Calculations on a 900 nm Ga20In16N36 layer (doping level 1E17/cm³) containing Ca impurities with VASP (PBE+U) yield an energy level above the valence-band maximum (VBM) of 0.4694 eV and a common logarithm of the dark current of -24.5 A/cm².